Calculations on an Er3Si5 contact on GaAs (001) with DFT-r2SCAN yield an interface energy E_int of -0.04 J/m2.